We ran DFT-r2SCAN on HfZr14Nb (Amm2) and found that its calculated band gap with spin-orbit coupling is 0.00 eV.